First-principles data

| compound | space group | theory | result |
|---|---|---|---|
| CrPt3 | I4/mmm | SevenNet-l3i5 (machine-learned potential) | unit cell volume (16 atoms) 242.0 Å³ |
| In3Ga2AsSb4 | Cm | DFT (PBE) | unit cell volume 648.1 Å³; number of formula units Z 2 |
| Mg2ZrSO3 | Cm | MACE-MPA-0 (machine-learned potential) | unit cell volume 214.0 Å³; number of formula units Z 2; volume per atom 15.28 Å³ |
| LaAgSn | F-43m | MS2 | unit cell volume 330.2 Å³; number of formula units Z 4 |
| Ti5Fe | P4/mmm | HSE12s | unit cell volume (6 atoms) 94.57 Å³; volume per atom 15.76 Å³ |
| Li4SnSb2 | R-3m | r2SCAN meta-GGA | unit cell volume (hexagonal axes, 21 atoms) 464.1 Å³; volume per atom 22.10 Å³ |
| ZnHg4Se2Te3 | Cm | r2SCAN meta-GGA | unit cell volume 629.7 Å³; number of formula units Z 2 |
| InScN2 | P4/mmm | WC | unit cell volume 47.90 Å³; number of formula units Z 1 |
| ScNbB2 | Amm2 | N12 | unit cell volume (8 atoms) 95.24 Å³; volume per atom 11.90 Å³ |
| Sr2InAuN2 | P4mm | SevenNet-0 (machine-learned potential) | unit cell volume 119.6 Å³; number of formula units Z 1 |
| LaPdPt4 | F-43m | r2SCAN meta-GGA | unit cell volume 437.5 Å³; number of formula units Z 4; volume per atom 18.23 Å³ |
| niobium indium carbide MAX phase | - | r2SCAN meta-GGA | unit cell volume (8 atoms) 126.5 Å³ |
| Ti3Os2BeGa3 | P-62m | r2SCAN meta-GGA | unit cell volume 130.9 Å³; number of atoms in the cell 9 |
| LuVN2 | P6_3/mmc | r2SCAN meta-GGA | unit cell volume (Z = 2) 84.63 Å³ |
| MnP-type platinum monosilicide | - | DFT (PBE) | unit cell volume (8 atoms) 123.0 Å³ |
| TiPt3 | I4/mmm | DFT (PBEsol) | unit cell volume 118.9 Å³; number of atoms in the cell 8 |